DFT results

* tetragonal LaZn₂Al₂ in No. 139: PBEsol with the coupling to phonons Sommerfeld coefficient 4.89 mJ/(mol K²)
* cubic HfZr₃ in No. 221: PBEsol with the coupling to phonons Sommerfeld coefficient 30.62 mJ/(mol K²)
* tetragonal Ti₂NbAs in No. 131: PBEsol with the coupling to phonons Sommerfeld coefficient 26.93 mJ/(mol K²)
* cubic ZrCu₄In in No. 216: PBEsol with the coupling to phonons Sommerfeld coefficient 11.07 mJ/(mol K²)